Computed values

ZrCoAs (F-43m), temperature: 300 / r²SCAN / maximum directional lattice thermal conductivity at 300 K from the Boltzmann transport equation with r2SCAN: 23.38 W m⁻¹ K⁻¹ / isotopically pure average lattice thermal conductivity at 300 K (r2SCAN, BTE): 24.34 W m⁻¹ K⁻¹ / four-phonon contribution to the total scattering rate of heat-carrying phonons at 300 K (BTE, r2SCAN): 8.0 % / phonon MFP at 50% of cumulative κ$_{L}$ at 300 K from the Boltzmann transport equation with r2SCAN: 39.8 nm / a-axis lattice thermal conductivity at 300 K (r2SCAN, phonon BTE): 23.38 W m⁻¹ K⁻¹ / κ$_{ph}$(300 K) parallel to b from the Peierls–Boltzmann equation at the r²SCAN level: 23.38 W m⁻¹ K⁻¹
Zr$_{2}$Ni$_{2}$Sn (#136) / r²SCAN / avg. Bader charge (Zr): 1.49 e / avg. Bader charge (Ni): -1.18 e / avg. Bader charge (Sn): -0.62 e
AgCu2InF8 (I-4) / r2SCAN+U / μ_Ag: 0.03 μ_B
Pb3SnO6 (R-3), +2% uniaxial strain along [11-20] / GGA-PBEsol / softest optical mode frequency at q = 0 (negative if unstable): 66.24 cm^-1 / mean electronic dielectric constant ε$_{∞}$: 7.702 / zero-frequency electronic refractive index (directional average): 2.775
La$_{3}$OsCl$_{3}$ (#11) / r2SCAN+rVV10 / Fermi-level DOS including spin-orbit effects: 0.12 per eV per atom / binding energy per atom relative to free atoms (SOC included): 5.26 eV per atom
CeYP$_{2}$ (#166) / r²SCAN / Im ε$_{inter}$ at ħω = 3 eV: 9.6 / Im ε$_{inter}$ at ħω = 5 eV: 8.3
Cs$_{5}$BiMo$_{4}$O$_{16}$ (#15) / r²SCAN / magnetic moment per atom: 0.00 μ_B/atom
CuAl$_{5}$S$_{8}$ thiospinel / r²SCAN / average self-force constant of Cu: 79 N/m / average self-force constant of Al: 154 N/m / average self-force constant of S: 164 N/m
Ti$_{4}$C$_{3}$N (#166), neutral v$_\text{N}$, nitrogen-rich environment / r²SCAN / E$_{f}$ (unrelaxed): 3.34 eV / change in net magnetic moment: 0.0 μ_B
HfRu6Ga5 (Cmmm) / r²SCAN / volume-normalized absorption cross section of a small nanosphere in water (400–700 nm): 12 μm²/μm³ / volume-normalized absorption cross section of a small nanosphere in water (700–1350 nm): 10 μm²/μm³
Ca6RuN5 (Cmcm) / r²SCAN / formation energy from the elements: -0.86 eV per atom
Li$_{4}$Ba$_{3}$Sb$_{4}$ (#71) / r2SCAN+rVV10 / C$_{11}$: 74.0 GPa / C$_{12}$: 25.4 GPa / C$_{13}$: 19.3 GPa / C$_{22}$: 58.4 GPa / C$_{23}$: 9.2 GPa / C$_{33}$: 77.5 GPa
cubic Y$_{2}$O$_{3}$ (#206), (Ge$_\text{Y}$ + H$_\text{i}$) complex / PBE0 (remark: some electrons of Ge_Y–H_i(-4) may be the host's own) / (2-/4-) transition level above the valence band: 5.89 eV
NiCu$_{5}$In$_{2}$ (#123) / r²SCAN / C$_{11}$: 147 GPa / C$_{12}$: 136 GPa / C$_{13}$: 125 GPa / C$_{33}$: 153 GPa / C$_{44}$: 60.7 GPa / C$_{66}$: 74.5 GPa
cubic ZrOS, v$_\text{S}$ / r2SCAN with HSE06 band edges (remark: further charges may be stable) / (2+/1+) double donor level above the valence band: 2.15 eV / (2+/1+) double donor level below the conduction band: 1.39 eV / (1+/0) donor level above the valence band: 2.56 eV / (1+/0) donor level below the conduction band: 0.98 eV
Mg$_{3}$Si$_{6}$P$_{8}$ (#212), As$_\text{P}$, Wyckoff 8c, x = 0.35, y = 0.35, z = 0.35, in the chemical potential limit that most favors the defect / r2SCAN with HSE06 band edges / midgap formation energy: 0.05 eV
Sr₂AlSbS₅ (Cmc2₁) / r²SCAN / atomic volume: 24.2 Å3/atom
PdSe$_{2}$ (#12) / r²SCAN / Re ε$_{r}$ at 633 nm wavelength: -1.8 / dielectric loss factor ε″ at 633 nm wavelength: 18
Pr$_{2}$MoB$_{2}$O$_{9}$ (#2), Mo$_\text{i}$, optimal growth conditions for forming the defect / r2SCAN with HSE06 band edges (remark: further charges may be stable) / defect formation energy of the +6 charge state for E$_{F}$ at the valence band edge: -8.09 eV / defect formation energy of the +5 charge state for E$_{F}$ at the valence band edge: -7.27 eV / defect formation energy of the +3 charge state for E$_{F}$ at the valence band edge: -3.87 eV / defect formation energy of the +2 charge state for E$_{F}$ at the valence band edge: -1.69 eV / defect formation energy of the +1 charge state for E$_{F}$ at the valence band edge: 0.99 eV
Y$_{5}$Ge$_{2}$O$_{12}$ (#12) / MACE-MPA-0 (machine-learned potential) / bulk modulus K: 148 GPa
SrCu$_{2}$O$_{4}$ (#88), Sr$_\text{i}$ / r2SCAN with HSE06 band edges (remark: further charges may be stable) / ZPL energy for electron capture by the +2 charge state: 1.63 eV / relaxation energy for electron capture in charge state +2: 0.95 eV / photoluminescence peak energy for radiative recombination of a conduction-band electron with the defect in charge state +2: 0.68 eV / emission bandwidth at 300 K for electron capture by a center of charge +2: 0.53 eV
Ac$_{2}$MnCrO$_{6}$ (#65) / HSE / highest Mn on-site moment magnitude within atom-centered spheres: 3.26 μ_B / highest Cr on-site moment magnitude within atom-centered spheres: 2.42 μ_B
AuSn$_{4}$Te$_{5}$ (#139) / r2SCAN+rVV10 / bulk modulus K: 52 GPa
Y$_{4}$HfIr$_{5}$ (#123) / r²SCAN / Y 4d PDOS at E$_{F}$ (states/eV/Y atom): 0.17 / Hf 5d PDOS at E$_{F}$ (states/eV/Hf atom): 0.37 / Ir 5d PDOS at E$_{F}$ (states/eV/Ir atom): 0.35